* PtVS4 (space group P2/m): DFT (LDA) (remark: another spin order may be lower) net moment per formula unit 1.06 μB
* ZnCd2Se3 (space group Cmc2_1): DFT-r2SCAN net moment per formula unit 0.00 μB
* thiospinel Cr2MnS4: DFT-r2SCAN net moment per formula unit 6.00 μB
* Cu2GdO4Cl (space group P4/mmm): DFT-r2SCAN net moment per formula unit 5.22 μB
* Rh4UYB4C2 (space group Cmmm): MGGAC (remark: another spin order may be lower) net moment per formula unit 2.19 μB
* ScTe5 (space group P2_1/c): DFT-r2SCAN net moment per formula unit 0.00 μB
* InCu3O3 (space group C2/c): DFT-r2SCAN net moment per formula unit 0.00 μB
* Ir2CaB2 (space group I4/mmm): DFT-PBE net moment per formula unit 0.00 μB